Computed values

F-43m ZnS(100) on Fm-3m CaO(100) | r²SCAN+rVV10 | work per unit area to separate the interface into two free surfaces 0.911 J/m2 | shortest interatomic distance across the interface 1.96 Å | interface dipole 2.26 eV
P6/mmm SrAg5(0001) on P-4m2 InGaP2(100) [zincblende (110)] | r²SCAN+rVV10 (remark: this method failed a lab check: work of separation) | work per unit area to separate the interface into two free surfaces 1.37 J/m2
I-42m Ag2BaGeS4(001) on Fm-3m RbBr(100) | r²SCAN+rVV10 | work per unit area to separate the interface into two free surfaces 0.290 J/m2 | shortest interatomic distance across the interface 3.23 Å | interface dipole 1.14 eV
tetragonal NbGa<sub>3</sub> (101)/tetragonal Ca<sub>4</sub>As<sub>2</sub>O (001) junction | r²SCAN+rVV10 (remark: this method failed a lab check: work of separation) | work per unit area to separate the interface into two free surfaces 1.33 J/m2
hexagonal FeSn (0001)/cubic AlSb (111)B junction | r²SCAN+rVV10 (remark: this method failed a lab check: work of separation) | work per unit area to separate the interface into two free surfaces 1.68 J/m2
R-3m As(0001) on C2/m TaAs2(20-1) | r²SCAN+rVV10 | work per unit area to separate the interface into two free surfaces 0.760 J/m2 | shortest interatomic distance across the interface 2.64 Å | work function difference (film minus the substrate) -0.639 eV
cubic SnTe (100)/tetragonal Sr<sub>2</sub>ZnN<sub>2</sub> (001) junction | r²SCAN+rVV10 | work per unit area to separate the interface into two free surfaces 0.797 J/m2 | shortest interatomic distance across the interface 2.08 Å | interface dipole 2.12 eV
cubic Li (110)/hexagonal AlN (11-20) junction, lattice match 2 | r²SCAN+rVV10 (remark: this method failed a lab check: work of separation) | work per unit area to separate the interface into two free surfaces 1.51 J/m2
orthorhombic PdSi (111)/cubic CaO (100) junction, lattice match 2 | r²SCAN+rVV10 (remark: this method failed a lab check: work of separation) | work per unit area to separate the interface into two free surfaces 1.09 J/m2
tetragonal RuO<sub>2</sub> (110)/rhombohedral Ca<sub>2</sub>PI (10-14) junction | r²SCAN+rVV10 (remark: this method failed a lab check: work of separation) | work per unit area to separate the interface into two free surfaces 1.89 J/m2
cubic Co<sub>2</sub>MnGe (110)/orthorhombic HfGeTe<sub>4</sub> (010) junction | r²SCAN+rVV10 (remark: this method failed a lab check: work of separation) | work per unit area to separate the interface into two free surfaces 0.99 J/m2
TaN (10-11) (P-62m)/cubic DyH<sub>2</sub> (110) junction | r²SCAN+rVV10 | work per unit area to separate the interface into two free surfaces 2.10 J/m2 | shortest interatomic distance across the interface 1.95 Å | work function difference (film minus the substrate) 2.27 eV
Au (001) deposited on MgO (110) | r²SCAN+rVV10 (remark: this method failed a lab check: a work of adhesion's change between two substrates) | reversible work per unit area to separate the interface into two free surfaces 1.38 J/m2 | work of adhesion (capped at twice the metal surface energy) 1.38 J/m2 | contact angle 91 °; vs lab value: Au on MgO: work of adhesion 0.67 J/m² ((100) face, solid metal particles, ultrahigh vacuum, HRTEM particle shape)
cubic YAg (110)/cubic AlAs (110) junction | r²SCAN+rVV10 (remark: this method failed a lab check: work of separation) | work per unit area to separate the interface into two free surfaces 1.80 J/m2
cubic TaN (100)/cubic Ir<sub>3</sub>Ge<sub>7</sub> (100) junction | r²SCAN+rVV10 | work per unit area to separate the interface into two free surfaces 2.09 J/m2 | shortest interatomic distance across the interface 2.36 Å | work function difference (film minus the substrate) -1.69 eV
cubic Nb (110)/monoclinic NdCuS<sub>2</sub> (001) junction | r²SCAN+rVV10 (remark: this method failed a lab check: work of separation) | work per unit area to separate the interface into two free surfaces 2.25 J/m2
P63/mmc Ti2AlC(0001) on Pm-3m LaAlO3(110) | r²SCAN+rVV10 (remark: this method failed a lab check: work of separation) | work per unit area to separate the interface into two free surfaces 2.66 J/m2
Fm-3m TaN(100) on F-43m BN(110) | r²SCAN+rVV10 (remark: this method failed a lab check: work of separation) | work per unit area to separate the interface into two free surfaces 1.74 J/m2
cubic LaCd (111)/rhombohedral CaCO<sub>3</sub> (10-14) junction | r²SCAN+rVV10 (remark: this method failed a lab check: work of separation) | work per unit area to separate the interface into two free surfaces 0.84 J/m2
CuZn (110) deposited on N-terminated ε-TaN-type TaN (11−21) | r²SCAN+rVV10 | reversible work per unit area to separate the interface into two free surfaces 2.10 J/m2 | work of adhesion (capped at twice the metal surface energy) 2.10 J/m2 | contact angle 73 ° | equilibrium interface separation d<sub>eq</sub> 1.27 Å
Ag (111) deposited on B-terminated ZrB<sub>2</sub> (0001) | r²SCAN+rVV10 | reversible work per unit area to separate the interface into two free surfaces 2.98 J/m2 | work of adhesion (capped at twice the metal surface energy) 2.48 J/m2 | contact angle 0 ° | equilibrium interface separation d<sub>eq</sub> 2.15 Å
orthorhombic NiSi (111)/cubic Cr (100) junction | r²SCAN+rVV10 | work per unit area to separate the interface into two free surfaces 3.51 J/m2 | shortest interatomic distance across the interface 2.40 Å | work function difference (film minus the substrate) 0.99 eV
tetragonal SrGa<sub>4</sub> (101)/hexagonal MoS<sub>2</sub> (0001) junction | r²SCAN+rVV10 (remark: this method failed a lab check: work of separation) | work per unit area to separate the interface into two free surfaces 0.869 J/m2
orthorhombic Sr<sub>2</sub>Ge (001)/trigonal Nd<sub>2</sub>O<sub>2</sub>Se (01-11) junction | r²SCAN+rVV10 | work per unit area to separate the interface into two free surfaces 0.67 J/m2 | shortest interatomic distance across the interface 2.40 Å | interface dipole -0.53 eV
P21/c Ba3P14(010) on I4/mmm CaO2(001) | r²SCAN+rVV10 | work per unit area to separate the interface into two free surfaces 1.13 J/m2 | shortest interatomic distance across the interface 1.59 Å | interface dipole 1.22 eV
rhombohedral MoS<sub>2</sub> (0001)/orthorhombic MoO<sub>3</sub> (100) junction | r²SCAN+rVV10 | work per unit area to separate the interface into two free surfaces 0.229 J/m2 | shortest interatomic distance across the interface 3.13 Å | interface dipole -0.976 eV
cubic NiAl (110)/rhombohedral MgAl<sub>2</sub>Se<sub>4</sub> (0001) junction | r²SCAN+rVV10 (remark: this method failed a lab check: work of separation) | work per unit area to separate the interface into two free surfaces 0.27 J/m2
orthorhombic OsSb<sub>2</sub> (010)/rhombohedral CuInO<sub>2</sub> (01-12) junction | r²SCAN+rVV10 | work per unit area to separate the interface into two free surfaces 1.22 J/m2 | shortest interatomic distance across the interface 2.38 Å | interface dipole 0.393 eV
orthorhombic CoB (001)/cubic HfMo<sub>2</sub> (111) junction | r²SCAN+rVV10 | work per unit area to separate the interface into two free surfaces 5.81 J/m2 | shortest interatomic distance across the interface 2.28 Å | work function difference (film minus the substrate) 1.42 eV
Pm-3m SrTiO3(110) on R-3c PrAlO3(10-14) | r²SCAN+rVV10 | work per unit area to separate the interface into two free surfaces 3.36 J/m2 | shortest interatomic distance across the interface 1.88 Å | interface dipole -0.27 eV
cubic CoAl (100)/cubic CoSi (100) junction | r²SCAN+rVV10 | work per unit area to separate the interface into two free surfaces 4.91 J/m2 | shortest interatomic distance across the interface 2.14 Å | work function difference (film minus the substrate) -0.171 eV
cubic Ag (111)/monoclinic NdNbO<sub>4</sub> (22-1) junction, lattice match 3 | r²SCAN+rVV10 (remark: this method failed a lab check: work of separation) | work per unit area to separate the interface into two free surfaces 0.812 J/m2